Computed values

## Z-phase TaCrN, biaxial ε∥ = +1%, (100) plane
HSE06 results
lowest q = 0 optical phonon frequency ν_opt (minus sign if imaginary): 112.1 cm^-1

## SrCdF4 in I4_1/a
r2SCAN results
lowest q = 0 optical phonon frequency ν_opt (minus sign if imaginary): 32.32 cm^-1
mean electronic dielectric constant ε∞: 2.387
long-wavelength index of refraction (isotropic average): 1.545
Δn (ne − no): 0.002

## Bi4Sb2S3 in P-3m1
HSE06+D3 results
lowest q = 0 optical phonon frequency ν_opt (minus sign if imaginary): -55.83 cm^-1

## PbCd3S4 in Cm, constrained to the PbCd3Se4 lattice
PBEsol results
lowest q = 0 optical phonon frequency ν_opt (minus sign if imaginary): 32.52 cm^-1

## SnBrI3 in P2_1, P = 3 GPa
PET-OMAD-S+D3(BJ) (machine-learned potential) results
lowest q = 0 optical phonon frequency ν_opt (minus sign if imaginary): 17.59 cm^-1

## In5Al3As8 in Cm
PBEsol results
lowest q = 0 optical phonon frequency ν_opt (minus sign if imaginary): 37.13 cm^-1

## RbNa2As in R-3m
PBEsol results
lowest q = 0 optical phonon frequency ν_opt (minus sign if imaginary): 39.23 cm^-1

## ZrTi3S8 in R-3m, P = 6 GPa
r2SCAN results
remark: doubtful
lowest q = 0 optical phonon frequency ν_opt (minus sign if imaginary): 33.50 cm^-1

## Sc3C2 in R-3c
PET-OMat-S (machine-learned potential) results
lowest q = 0 optical phonon frequency ν_opt (minus sign if imaginary): 131.1 cm^-1

## MgGa2SeSTe2 in P1
MACE-MPA-0 (machine-learned potential) results
lowest q = 0 optical phonon frequency ν_opt (minus sign if imaginary): 61.24 cm^-1

## TiRu3B in Pm-3m
PBEsol results
lowest q = 0 optical phonon frequency ν_opt (minus sign if imaginary): 116.4 cm^-1
EPC constant λ: 0.267
mean free path of electrons at 300 K: 9.207 nm

## SrCaRh4Sn4 in Cmmm, under uniaxial strain of +1.5% in the [001] direction
PET-OMAD-S (machine-learned potential) results
lowest q = 0 optical phonon frequency ν_opt (minus sign if imaginary): 36.29 cm^-1

## Ba2IrO3 in Immm
HSEsol results
lowest q = 0 optical phonon frequency ν_opt (minus sign if imaginary): 86.11 cm^-1

## CaF2 in Fm-3m
PBEsol results
lowest q = 0 optical phonon frequency ν_opt (minus sign if imaginary): 248.9 cm^-1
isotropic average of the lattice thermal conductivity tensor at 300 K: 8.768 W m-1 K-1
isotropic average of the lattice thermal conductivity tensor at 300 K in the absence of isotopic disorder: 8.807 W m-1 K-1
expt.: thermal conductivity 10 W/(m K) (cubic)

## TaGeSb in P4/nmm
PBEsol results
lowest q = 0 optical phonon frequency ν_opt (minus sign if imaginary): 77.19 cm^-1

## InSeS in C2/m
rVV10 results
lowest q = 0 optical phonon frequency ν_opt (minus sign if imaginary): 53.83 cm^-1

## SbSBr in C2/m, at 4 GPa
r²SCAN+D3(BJ) results
lowest q = 0 optical phonon frequency ν_opt (minus sign if imaginary): 58.90 cm^-1

## SrZnC2O6 in R-3, biaxial ε∥ = +1.5%, (10-10) plane
r²SCAN+D3(BJ) results
lowest q = 0 optical phonon frequency ν_opt (minus sign if imaginary): 81.83 cm^-1
mean electronic dielectric constant ε∞: 2.837
long-wavelength index of refraction (isotropic average): 1.685

## Zn4Sn3GeN8 in P1, P = 5 GPa
HSE06 results
lowest q = 0 optical phonon frequency ν_opt (minus sign if imaginary): 106.8 cm^-1

## Ca3S2Te in P-3m1, -1.5% biaxial strain in the (0001) plane
r2SCAN results
lowest q = 0 optical phonon frequency ν_opt (minus sign if imaginary): 97.95 cm^-1
isotropic average of the lattice thermal conductivity tensor at 300 K: 7.130 W m-1 K-1
κL perpendicular to c at 300 K: 7.664 W m-1 K-1
lattice thermal conductivity in the c direction at 300 K: 6.061 W m-1 K-1
isotropic average of the lattice thermal conductivity tensor at 300 K in the absence of isotopic disorder: 7.391 W m-1 K-1

## Sc2CS in R3m, biaxial ε∥ = +1%, (0001) plane
r2SCAN results
lowest q = 0 optical phonon frequency ν_opt (minus sign if imaginary): 202.3 cm^-1

## Ti2ZnAl3 in R-3m
HSE06 results
lowest q = 0 optical phonon frequency ν_opt (minus sign if imaginary): 98.11 cm^-1

## PbGe7 in P-4m2
optB86b-vdW results
lowest q = 0 optical phonon frequency ν_opt (minus sign if imaginary): 29.05 cm^-1

## Zr3C in Immm
HSE06 results
lowest q = 0 optical phonon frequency ν_opt (minus sign if imaginary): 153.3 cm^-1